DFT results

orthorhombic GaGeY (space group Cmcm, #63) | Meep, on r2SCAN | ER of the wire-grid polarizer (WGP) at 365 nm: 31.9 dB | optical transmission through the wire-grid polarizer (WGP) at 365 nm: 68 %